{"formula": "Fe6Ga2B", "sg": "Fm-3m", "case": "double counting: fixed, bands: pbesol, kelvin: 600", "xc": "PBEsol+DMFT at 600 K with a fixed double counting", "magnetic ions' share of the states at the poorer edge of the gap by DMFT, taken as 0 if there is no gap or a wide band sets it [%]": 0.00, "mean lasting moment of the Fe atoms by DMFT [μB]": 1.40}
{"formula": "Na2CoSe2", "sg": "Ibam", "case": "double counting: following, kelvin: 600", "xc": "r²SCAN+DMFT at 600 K", "magnetic ions' share of the states at the poorer edge of the gap by DMFT, taken as 0 if there is no gap or a wide band sets it [%]": 53}
{"formula": "MnNb7S4", "sg": "P4mm", "case": "j: 0.62, double counting: fixed, bands: pbesol, kelvin: 600", "xc": "PBEsol+DMFT at 600 K with J = 0.62 eV and a fixed double counting", "magnetic ions' share of the states at the poorer edge of the gap by DMFT, taken as 0 if there is no gap or a wide band sets it [%]": 0.00}
{"formula": "Ti3Mn2Si3", "sg": "P63/mcm", "case": "double counting: fixed, bands: pbesol, kelvin: 600", "xc": "PBEsol+DMFT at 600 K with a fixed double counting", "magnetic ions' share of the states at the poorer edge of the gap by DMFT, taken as 0 if there is no gap or a wide band sets it [%]": 0.00}
{"formula": "orthorhombic perovskite CaCrO3", "case": "double counting: following, kelvin: 600", "xc": "r²SCAN+DMFT at 600 K", "magnetic ions' share of the states at the poorer edge of the gap by DMFT, taken as 0 if there is no gap or a wide band sets it [%]": 0.00}
{"formula": "Ta4Nb4Ru", "sg": "I4/mmm", "xc": "PBEsol+DMFT at 600 K with a fixed double counting", "magnetic ions' share of the states at the poorer edge of the gap by DMFT, taken as 0 if there is no gap or a wide band sets it [%]": 0.00}
{"formula": "MgMn5O8", "sg": "I-4m2", "case": "u: 3.0, double counting: following, bands: pbesol, kelvin: 600", "xc": "PBEsol+DMFT at 600 K with U = 3 eV", "magnetic ions' share of the states at the poorer edge of the gap by DMFT, taken as 0 if there is no gap or a wide band sets it [%]": 67}
{"formula": "MnFeAl", "sg": "P63/mmc", "case": "j: 0.52, double counting: fixed, bands: r2scan, kelvin: 600", "xc": "r²SCAN+DMFT at 600 K with J = 0.52 eV and a fixed double counting", "magnetic ions' share of the states at the poorer edge of the gap by DMFT, taken as 0 if there is no gap or a wide band sets it [%]": 0.00}
{"formula": "Mg2ScTi2VN6", "sg": "P3m1", "case": "double counting: following, bands: pbesol, kelvin: 600", "xc": "PBEsol+DMFT at 600 K", "magnetic ions' share of the states at the poorer edge of the gap by DMFT, taken as 0 if there is no gap or a wide band sets it [%]": 0.00}
{"formula": "MnCr2VTe6", "sg": "R-3", "case": "double counting: fixed, kelvin: 600", "xc": "r²SCAN+DMFT at 600 K with a fixed double counting", "magnetic ions' share of the states at the poorer edge of the gap by DMFT, taken as 0 if there is no gap or a wide band sets it [%]": 0.00}
{"formula": "spinel LiTi2O4", "xc": "PBEsol+DMFT at 600 K", "magnetic ions' share of the states at the poorer edge of the gap by DMFT, taken as 0 if there is no gap or a wide band sets it [%]": 0.00}
{"formula": "V2WMo", "sg": "F-43m", "xc": "PBEsol+DMFT at 600 K with a fixed double counting", "magnetic ions' share of the states at the poorer edge of the gap by DMFT, taken as 0 if there is no gap or a wide band sets it [%]": 0.00}